First-principles data

Task: estimate the r2SCAN with HSE06 band edges result for Bi on the vanadium site in tetragonal zircon bismuth vanadate (remark: further charges may be stable).
Answer: photoluminescence linewidth at room temperature for recombination of a valence-band hole with the defect in charge state -1 0.62 eV

Task: estimate the r2SCAN with HSE06 band edges result for Ti on Nb's site in BaAlNbO5 in C2/c (remark: further charges may be stable).
Answer: emission linewidth at room temperature for electron capture by the 0 charge state 0.71 eV

Task: estimate the r2SCAN+rVV10 with HSE06 band edges result for Al at the Ge position in monoclinic GeSeS in P2_1/c (remark: further charges may be stable).
Answer: emission linewidth at room temperature for electron capture by the 0 charge state 0.40 eV

Q: What does DD-RSH-CAM give for the Fe interstitial in GaAs (gallium arsenide) (remark: further charges may be stable)?
A: The photoluminescence linewidth at room temperature for recombination of a valence-band hole with the defect in charge state +1 is 0.25 eV.

Q: What does r2SCAN with HSE06 band edges give for Sb at the Ge position in clinopyroxene MgCaGe2O6?
A: The photoluminescence linewidth at room temperature for recombination of a valence-band hole with the defect in charge state 0 is 0.78 eV.

Task: estimate the r2SCAN+rVV10 with HSE06 band edges result for Br on the Cl site in rhombohedral Mg2BrCl3 in R-3m.
Answer: emission linewidth at room temperature for electron capture by the +1 charge state 0.60 eV

Task: estimate the r2SCAN+rVV10 with HSE06 band edges result for Se at the I position in trigonal BiI3 (bismuth triiodide) in P-31m.
Answer: emission linewidth at room temperature for electron capture by the 0 charge state 0.40 eV

Task: estimate the r2SCAN with HSE06 band edges result for Eu at the Ag position in α-silver antimony sulfide in C2/c (site multiplicity 4, Wyckoff letter e, coordinates 0 0.49 0.25) (remark: further charges may be stable).
Answer: photoluminescence linewidth at room temperature for recombination of a valence-band hole with the defect in charge state 0 0.37 eV